Compound, Functional, Remark, Result
Mg(0001)–V2C(110) interface, r2SCAN+rVV10, -, ideal work of separation 2.48 J/m^2; Wad (capped at 2γ_metal) 1.33 J/m^2; angle of contact 0 deg; film–substrate separation 1.65 angstrom
AuSn(10-11) covered by Ta2Se3(10-1), r2SCAN+rVV10, -, ideal work of separation 0.72 J/m^2; shortest nearest-neighbor distance across the interface 2.56 angstrom; work function of Ta2Se3 minus that of AuSn -0.04 eV
Pnma SrCO3(001) on P63/mmc InGaO3(0001), r2SCAN+rVV10, -, ideal work of separation 0.90 J/m^2; shortest nearest-neighbor distance across the interface 1.96 angstrom; dipole-induced potential shift at the interface -2.10 eV
Ni3P(101) covered by Ta2C(10-10), r2SCAN+rVV10, -, ideal work of separation 4.79 J/m^2; shortest nearest-neighbor distance across the interface 1.97 angstrom; work function of Ta2C minus that of Ni3P -0.87 eV
Pd(100) covered by Pd7Se2(001), r2SCAN+rVV10, -, ideal work of separation 2.83 J/m^2; shortest nearest-neighbor distance across the interface 2.35 angstrom; work function of Pd7Se2 minus that of Pd -0.170 eV
BaSe(100) covered by rhombohedral CuAlO2(01-12), r2SCAN+rVV10, -, ideal work of separation 0.56 J/m^2; shortest nearest-neighbor distance across the interface 2.71 angstrom; dipole-induced potential shift at the interface 0.51 eV
"Si(110) covered by LaCuOS(001), fit 4", r2SCAN+rVV10, -, ideal work of separation 1.74 J/m^2; shortest nearest-neighbor distance across the interface 2.21 angstrom; dipole-induced potential shift at the interface -0.781 eV
SrSnO3(010) covered by CuAl2(110), r2SCAN+rVV10, this method failed a lab check: work of separation, ideal work of separation 2.70 J/m^2
PbS(100) covered by SnF3(100), r2SCAN+rVV10, -, ideal work of separation 0.256 J/m^2; shortest nearest-neighbor distance across the interface 2.64 angstrom; dipole-induced potential shift at the interface 0.112 eV
PdGe(011) covered by Ti(10-10), r2SCAN+rVV10, -, ideal work of separation 3.39 J/m^2; shortest nearest-neighbor distance across the interface 2.46 angstrom; work function of Ti minus that of PdGe -0.66 eV
CdSiAs2(101) covered by Ag(110), r2SCAN+rVV10, this method failed a lab check: work of separation, ideal work of separation 1.23 J/m^2
P63mc GaN(11-20) on F-43m ZnS(100), r2SCAN+rVV10, -, ideal work of separation 1.58 J/m^2; shortest nearest-neighbor distance across the interface 1.93 angstrom; dipole-induced potential shift at the interface 0.610 eV